Calculated properties

According to r²SCANh, lanthanum titanium ruthenium oxide (La₅Ti₄RuO₁₈) in R3 has a computed bandgap of 2.06 eV.

According to r2SCAN meta-GGA, NbV7S14 in P-3 has a computed bandgap of 0.00 eV.